At the r2SCAN+rVV10 shifted to the HSE06 gap level, Sr3ScSb3 (No. 14) shows a computed energy difference ΔE (absorption onset minus band gap) of 0.01 eV, a direct absorption onset at α = 10 μm⁻¹ of 2.07 eV, a linear absorption coefficient (direct transitions, 589 nm) of 14 per μm and an ideal solar cell efficiency for a 0.5 μm thick absorber with direct absorption only of 27.5 %.
According to r2SCAN shifted to the HSE06 gap, Na2TiGeS5 (No. 36) has a computed energy difference ΔE (absorption onset minus band gap) of 0.43 eV, a direct absorption onset at α = 10 μm⁻¹ of 2.87 eV, a linear absorption coefficient (direct transitions, 589 nm) of 0.00 per μm and an ideal solar cell efficiency for a 0.5 μm thick absorber with direct absorption only of 12.2 %.
According to r2SCAN+rVV10 shifted to the HSE06 gap, Cs2Pu2ZrS6 (No. 12) has a computed energy difference ΔE (absorption onset minus band gap) of 0.19 eV, a direct absorption onset at α = 10 μm⁻¹ of 2.86 eV, a linear absorption coefficient (direct transitions, 589 nm) of 0.00 per μm and an ideal solar cell efficiency for a 0.5 μm thick absorber with direct absorption only of 14.3 %.
According to r2SCAN shifted to the HSE06 gap, Li5ThP3 (Cmcm) has a computed energy difference ΔE (absorption onset minus band gap) of 0.63 eV, a linear absorption coefficient (direct transitions, 589 nm) of 11 per μm and an ideal solar cell efficiency for a 0.5 μm thick absorber with direct absorption only of 12.1 %.
At the r2SCAN+rVV10 shifted to the HSE06 gap level, AgRhBr4 (No. 12) shows a computed energy difference ΔE (absorption onset minus band gap) of 0.61 eV, a direct absorption onset at α = 10 μm⁻¹ of 2.06 eV and an ideal solar cell efficiency for a 0.5 μm thick absorber with direct absorption only of 14.6 %.
According to r2SCAN+rVV10 shifted to the HSE06 gap, MgIn2S4 (No. 166) has a computed energy difference ΔE (absorption onset minus band gap) of 0.39 eV, a direct absorption onset at α = 10 μm⁻¹ of 3.58 eV, a linear absorption coefficient (direct transitions, 589 nm) of 0.57 per μm and an ideal solar cell efficiency for a 0.5 μm thick absorber with direct absorption only of 14.9 %.
According to r2SCAN+U+rVV10 shifted to the HSE06 gap, RaMnCl5 (Cc) has a computed energy difference ΔE (absorption onset minus band gap) of 0.08 eV, a direct absorption onset at α = 10 μm⁻¹ of 2.92 eV, a linear absorption coefficient (direct transitions, 589 nm) of 0.00 per μm and an ideal solar cell efficiency for a 0.5 μm thick absorber with direct absorption only of 11.4 %.
At the r2SCAN+rVV10 shifted to the HSE06 gap level, Ba3GaSb3 (No. 62) shows a computed energy difference ΔE (absorption onset minus band gap) of 0.24 eV, a direct absorption onset at α = 10 μm⁻¹ of 1.66 eV, a linear absorption coefficient (direct transitions, 589 nm) of 22 per μm and an ideal solar cell efficiency for a 0.5 μm thick absorber with direct absorption only of 22.8 %.
According to r2SCAN+rVV10 shifted to the HSE06 gap, RbMnAs (P4/nmm) has a computed energy difference ΔE (absorption onset minus band gap) of 0.07 eV, a direct absorption onset at α = 10 μm⁻¹ of 2.37 eV, a linear absorption coefficient (direct transitions, 589 nm) of 3.7 per μm and an ideal solar cell efficiency for a 0.5 μm thick absorber with direct absorption only of 25.9 %.
According to r2SCAN shifted to the HSE06 gap, LiEu4(CN2)3I3 (No. 194) has a computed energy difference ΔE (absorption onset minus band gap) of 0.07 eV, a direct absorption onset at α = 10 μm⁻¹ of 2.94 eV, a linear absorption coefficient (direct transitions, 589 nm) of 0.00 per μm and an ideal solar cell efficiency for a 0.5 μm thick absorber with direct absorption only of 15.3 %.
According to r2SCAN shifted to the HSE06 gap, OsOF3 (P212121) has a computed energy difference ΔE (absorption onset minus band gap) of 0.05 eV, a direct absorption onset at α = 10 μm⁻¹ of 2.36 eV, a linear absorption coefficient (direct transitions, 589 nm) of 0.00 per μm and an ideal solar cell efficiency for a 0.5 μm thick absorber with direct absorption only of 18.3 %.
At the r2SCAN+U+rVV10 shifted to the HSE06 gap level, NaBaMnCl6 (No. 5) shows a computed energy difference ΔE (absorption onset minus band gap) of 0.05 eV, a direct absorption onset at α = 10 μm⁻¹ of 3.49 eV, a linear absorption coefficient (direct transitions, 589 nm) of 5.0 per μm and an ideal solar cell efficiency for a 0.5 μm thick absorber with direct absorption only of 15.8 %.
According to r2SCAN+U+rVV10 shifted to the HSE06 gap, K2VBr6 (No. 12) has a computed energy difference ΔE (absorption onset minus band gap) of 0.07 eV, a direct absorption onset at α = 10 μm⁻¹ of 1.85 eV, a linear absorption coefficient (direct transitions, 589 nm) of 19 per μm and an ideal solar cell efficiency for a 0.5 μm thick absorber with direct absorption only of 27.8 %.
At the r2SCAN shifted to the HSE06 gap level, Mg3N2 (No. 194) shows a computed energy difference ΔE (absorption onset minus band gap) of 0.05 eV, a direct absorption onset at α = 10 μm⁻¹ of 3.59 eV, a linear absorption coefficient (direct transitions, 589 nm) of 0.00 per μm and an ideal solar cell efficiency for a 0.5 μm thick absorber with direct absorption only of 10.7 %.
At the r2SCAN shifted to the HSE06 gap level, TlRu(HF2)F4 (No. 1) shows a computed energy difference ΔE (absorption onset minus band gap) of 0.98 eV, a direct absorption onset at α = 10 μm⁻¹ of 4.87 eV, a linear absorption coefficient (direct transitions, 589 nm) of 0.00 per μm and an ideal solar cell efficiency for a 0.5 μm thick absorber with direct absorption only of 1.8 %.
At the r2SCAN+U shifted to the HSE06 gap level, Li3V2O4F2 (No. 11) shows a computed energy difference ΔE (absorption onset minus band gap) of 0.00 eV, a direct absorption onset at α = 10 μm⁻¹ of 2.11 eV and an ideal solar cell efficiency for a 0.5 μm thick absorber with direct absorption only of 26.5 %.
According to r2SCAN+rVV10 shifted to the HSE06 gap, Rb3Bi2NpS6 (C2/m) has a computed energy difference ΔE (absorption onset minus band gap) of 0.49 eV, a direct absorption onset at α = 10 μm⁻¹ of 4.02 eV, a linear absorption coefficient (direct transitions, 589 nm) of 0.00 per μm and an ideal solar cell efficiency for a 0.5 μm thick absorber with direct absorption only of 10.4 %.
At the r2SCAN+rVV10 shifted to the HSE06 gap level, Rb2HgNpCl6 (R-3) shows a computed energy difference ΔE (absorption onset minus band gap) of 0.09 eV, a direct absorption onset at α = 10 μm⁻¹ of 2.36 eV, a linear absorption coefficient (direct transitions, 589 nm) of 0.00 per μm and an ideal solar cell efficiency for a 0.5 μm thick absorber with direct absorption only of 12.1 %.
According to r2SCAN shifted to the HSE06 gap, Cu2GeTeS2 (No. 44) has a computed energy difference ΔE (absorption onset minus band gap) of 0.32 eV, a direct absorption onset at α = 10 μm⁻¹ of 2.00 eV, a linear absorption coefficient (direct transitions, 589 nm) of 15 per μm and an ideal solar cell efficiency for a 0.5 μm thick absorber with direct absorption only of 22.7 %.
At the r2SCAN+U shifted to the HSE06 gap level, CsUWO6 (No. 74) shows a computed energy difference ΔE (absorption onset minus band gap) of 1.59 eV, a direct absorption onset at α = 10 μm⁻¹ of 4.26 eV, a linear absorption coefficient (direct transitions, 589 nm) of 0.00 per μm and an ideal solar cell efficiency for a 0.5 μm thick absorber with direct absorption only of 0.3 %.
At the r2SCAN+rVV10 shifted to the HSE06 gap level, RbPbI2F (P4/mmm) shows a computed energy difference ΔE (absorption onset minus band gap) of 0.02 eV, a direct absorption onset at α = 10 μm⁻¹ of 2.82 eV, a linear absorption coefficient (direct transitions, 589 nm) of 0.00 per μm and an ideal solar cell efficiency for a 0.5 μm thick absorber with direct absorption only of 19.4 %.
At the r2SCAN+rVV10 shifted to the HSE06 gap level, BaAgAuTe2 (No. 67) shows a computed energy difference ΔE (absorption onset minus band gap) of 0.36 eV, a direct absorption onset at α = 10 μm⁻¹ of 2.31 eV, a linear absorption coefficient (direct transitions, 589 nm) of 6.4 per μm and an ideal solar cell efficiency for a 0.5 μm thick absorber with direct absorption only of 21.9 %.
At the r2SCAN+U shifted to the HSE06 gap level, ZnFeGe2O6 (No. 14) shows a computed energy difference ΔE (absorption onset minus band gap) of 2.15 eV, a direct absorption onset at α = 10 μm⁻¹ of 4.85 eV, a linear absorption coefficient (direct transitions, 589 nm) of 0.041 per μm and an ideal solar cell efficiency for a 0.5 μm thick absorber with direct absorption only of 1.9 %.
According to r2SCAN shifted to the HSE06 gap, Na3Pb2US6 (No. 12) has a computed energy difference ΔE (absorption onset minus band gap) of 0.17 eV, a direct absorption onset at α = 10 μm⁻¹ of 3.04 eV, a linear absorption coefficient (direct transitions, 589 nm) of 0.00 per μm and an ideal solar cell efficiency for a 0.5 μm thick absorber with direct absorption only of 13.5 %.